Computed values

formula, symmetry, method, result
rhombohedral Sr2AuO2Br, R-3m, MACE-MPA-0 (machine-learned potential), "conventional cell volume (hexagonal axes, 18 atoms) 426.9 Å³; volume per atom 23.72 Å³"
Ba2Cu6P5, I4/mmm, DFT (r2SCAN), conventional cell volume 466.7 Å³; number of atoms in the cell 26
perovskite KNiF3, Pm-3m, DFT (r2SCAN), conventional cell volume 64.40 Å³; number of atoms in the cell 5; volume per atom 12.88 Å³
tetragonal potassium strontium phosphide KSrP, P4/nmm, DFT (LDA), conventional cell volume 199.8 Å³; number of formula units Z 2; volume per atom 33.30 Å³
orthorhombic Mg2SeTe, Pmn21, DFT (r2SCAN), conventional cell volume 237.7 Å³; number of formula units Z 2; volume per atom 29.72 Å³
MnIr3, Pm-3m, DFT (PBE), conventional cell volume 55.68 Å³; number of atoms in the cell 4
hexagonal Cu-In-Sn compound CuInSn, P63mc, PET-OMat-S (machine-learned potential), conventional cell volume (Z = 2) 133.8 Å³
TaAu5, C2/m, r2SCAN+D3(BJ)-ATM, conventional cell volume 209.7 Å³; number of formula units Z 2